Computed values

1L GeS in contact with Co(10-10)
functional: r2SCAN+rVV10 with HSE06 band edges
remark: the sheet didn't stay whole; this method failed a lab check: a barrier's change between two contacts, against spectra
Schottky barrier height for electrons: 0.795 eV
Schottky barrier height for holes: 1.60 eV

AuC2Nb4Si (space group P-6m2)
functional: r2SCAN meta-GGA
Fermi-level DOS projected onto Nb 4d orbitals (per eV per Nb atom): 0.61
Fermi-level DOS projected onto Au 5d orbitals (per eV per Au atom): 0.22
Fermi-level DOS projected onto Si 3p orbitals (per eV per Si atom): 0.47
Fermi-level DOS projected onto C 2p orbitals (per eV per C atom): 0.15

MgTi4O8 (space group F-43m)
functional: r2SCAN+U
Ti quadrupolar coupling constant CQ (absolute value): 19.5 MHz
highest ν_NQR(Ti): 4.15 MHz

ErMn2Si2 (space group I4/mmm)
functional: r2SCAN meta-GGA
spectral position of the reflectivity minimum: 510 nm
reflectance at the dip: 44 %

ordered Mg0.8Zn0.2 (space group I4/m)
functional: r2SCAN meta-GGA
Fermi-level DOS projected onto Zn 3d orbitals (per eV per Zn atom): 0.006

FLuS (space group R-3m), electron carriers
functional: r2SCAN + spin-orbit coupling
Seebeck coefficient at 600 K and a carrier concentration of 1e+18 cm⁻³: -626 μV/K
Seebeck coefficient at 600 K and a carrier concentration of 1e+19 cm⁻³: -428 μV/K
Seebeck coefficient at 600 K and a carrier concentration of 1e+20 cm⁻³: -236 μV/K
Seebeck coefficient at 600 K and a carrier concentration of 1e+21 cm⁻³: -83 μV/K

As2LaO2YZn2 (space group P4mm), V_O center
functional: DD-RSH-CAM
remark: further charges may be stable
trap level Et − Ev (2+/1+): 0.52 eV
trap depth Ec − Et (2+/1+): 1.26 eV
trap level Et − Ev (1+/0): 1.35 eV
donor ionization energy (1+/0): 0.43 eV

LuN (space group Fm-3m), on the r2SCAN structure
functional: HSE06 hybrid DFT
theoretical Eg: 0.85 eV
experiment: band gap = 1.55 eV (rock-salt)

AlGaMgO4 (space group Imma)
functional: r2SCAN meta-GGA
elastic constant C11: 367 GPa
elastic constant C12: 78.4 GPa
elastic constant C13: 158 GPa
elastic constant C22: 383 GPa
elastic constant C23: 146 GPa
elastic constant C33: 318 GPa

CaSO4·2H2O (space group C2/c)
functional: r2SCAN+rVV10
hole effective mass at 12 degrees from the crystallographic a direction: 3.6 m_e
valence-band hole effective mass at an angle of 12° to the reciprocal axis c*: 12 m_e

NiSb2Sc (space group P4/nmm)
functional: r2SCAN meta-GGA
DOS at the Fermi level (SOC included): 0.59 per eV per atom

Co2Mo3Ni (space group P-6m2)
functional: r2SCAN meta-GGA
remark: doubtful: the cell is unstable against strain in DFT
elastic constant C11: 247.5 GPa
elastic constant C12: 321.8 GPa
elastic constant C13: 133.1 GPa
elastic constant C33: 380.2 GPa
elastic constant C44: 82.50 GPa

K2AgP (space group Cmcm), temperature: 300, mass of: K, mass: 23.0
functional: Boltzmann equation in r2SCAN, with K's mass set to 23
share of κ_lat due to interband phonon tunnelling at room temperature (r2SCAN, Boltzmann equation, mass substitution on one element): 8.79 %
4-phonon to total scattering rate ratio τ_4ph⁻¹/τ_tot⁻¹ for heat-carrying modes with one element's mass rescaled (phonon BTE, r2SCAN, 300 K): 11.8 %
phonon mean free path at 50% cumulative lattice thermal conductivity at room temperature (BTE, r2SCAN, one element's mass changed): 10.5 nm
lattice thermal conductivity along the a axis at room temperature from the Boltzmann transport equation in r2SCAN with the atomic mass of one element changed: 1.89 W m⁻¹ K⁻¹
b-direction κph at room temperature from the Peierls–Boltzmann equation at the r²SCAN level, with one element assigned a different atomic mass: 1.54 W m⁻¹ K⁻¹
κL along c at room temperature (r2SCAN BTE, mass of one atomic species changed): 2.19 W m⁻¹ K⁻¹

CaPd2Ga3 (space group P6/mmm)
functional: r2SCAN meta-GGA
reflectance at a wavelength of 450 nm: 39 %
reflectance at a wavelength of 550 nm: 55 %
reflectance at a wavelength of 633 nm: 64 %
reflectance at a wavelength of 650 nm: 65 %

Sr2ZnO2Cl2 (space group C2/m)
functional: DFT (PBEsol)
bulk elastic modulus: 48 GPa

aragonite-type praseodymium orthoborate, O_i center
functional: r2SCAN with HSE06 band edges
remark: further charges may be stable
no. of unpaired e⁻ (charge +1): 1
no. of unpaired e⁻ (charge 0): 0.00
no. of unpaired e⁻ (charge -2): 0.00

strontium tin oxide (space group Imma), at 10 GPa
functional: MS2
theoretical Eg: 2.92 eV
experiment: SrSnO3 (Pnma) at ambient pressure: band gap = 4.16 eV

La3Mg2Au3Sn (space group Amm2)
functional: r2SCAN meta-GGA
hyperbolic spectral bandwidth Δ(ħω): 0.00 eV
average interband ε₂ between 800 and 2500 nm: 36

LiNb2O5 (space group Cmcm), (0 2 1) face
functional: r2SCAN meta-GGA
γ_surf: 0.90 J m-2

calcium selenite (space group Pnma), at 300 K
functional: r2SCAN meta-GGA
κL: 4.9 W m⁻¹ K⁻¹
isotope-pure lattice thermal conductivity (LTC): 5.0 W m⁻¹ K⁻¹
lattice thermal conductivity at a grain size of 100 nm: 3.8 W m⁻¹ K⁻¹
thermal diffusivity α (lattice only): 2.2 mm²/s
volumetric heat capacity at constant volume: 2.25 MJ/(m³ K)
anharmonic phonon line width in % of frequency (heat-capacity-weighted average): 2.1

BiLa3O (space group Pm-3m)
functional: r2SCAN+rVV10
Drude plasma frequency: 5.16 eV
RMS Fermi velocity: 5.09 ×10⁵ m/s
ρ·λ: 9.99 ×10⁻¹⁶ Ω m²

InO6Sr2Ta (space group P21/c), V_In center
functional: HSE06 hybrid DFT
trap depth Ec − Et (3+/1+): 4.55 eV

AuNp(PO4)2 (space group P-1)
functional: r2SCAN meta-GGA
me*: 11.00 m_e

AsCuO4Pb (space group P-1)
functional: r2SCAN meta-GGA
bulk elastic modulus: 32 GPa

Ca2Ni3CuGe4 (space group P-4m2)
functional: r2SCAN meta-GGA
free-carrier plasma energy without interband screening: 5.10 eV
lowest of the three principal unscreened plasma energies: 4.09 eV
lowest plasmon energy: 15.76 eV
−Re(ε)/Im(ε) at a wavelength of 633 nm: 0.74
solar absorptance of an opaque sample: 35 %
luminous transmittance of a 10 nm thick film: 43 %

AcF7Ge (space group P21/m)
functional: r2SCAN shifted to the HSE06 gap
refractive index in the long-wavelength limit: 1.46
ε∞: 2.13
refractive index n (λ = 589 nm): 1.47
static electronic birefringence: 0.013
Δn at 589 nm: 0.013
νd: 100

PbSb2O6-type calcium metaantimonate (space group P-31m)
functional: r2SCAN + spin-orbit coupling
valence-band spin splitting: 0.00 meV
valence-band spin-splitting coefficient α: 0.00 eV Å
conduction-band spin splitting: 0.00 meV
spin-splitting parameter α of the conduction band: 0.00 eV Å

MgPt9Ta2 (space group P4/mmm)
functional: r2SCAN meta-GGA
DOS at EF: 0.082 per eV per atom

Mg3MnNi4O8 (space group I4/mmm)
functional: r2SCAN+U
modulus of elasticity in shear: 112 GPa
E: 280 GPa

Ge3S2Se (space group P21/m)
functional: r2SCAN+rVV10
effective hole mass along a direction tilted 9° from the normal to the b–c plane: 0.40 m_e
hole mass along the b-axis: 0.92 m_e
hole effective mass at 9 degrees from the crystallographic c direction: 2.2 m_e

Cr5CuSe8 (space group F-43m), at 600 K
functional: r2SCAN meta-GGA
median mean free path of heat-carrying phonons: 24 nm
median group velocity of heat-carrying phonons: 2.2 km s⁻¹
median lifetime of heat-carrying phonons: 10 ps

Fe11O12 (space group P-1)
functional: r2SCAN+U
largest atom-resolved magnetic moment: 3.88 μ_B
magnetisation μ0M: 0.00 T
energetic preference for ferromagnetism over the lowest-lying alternative ordering: -52 meV per magnetic atom